Computed values

Crystal & Space group & Case & Functional & no. of unpaired e⁻ (charge +1) & no. of unpaired e⁻ (charge 0) & no. of unpaired e⁻ (charge -5) \\
\hline
Ta3N5 & Cmcm & Ta vacancy, site 4c at 0 0.2 0.25 & r2SCAN with HSE06 band edges & 0.00 & 1 & 0.00 \\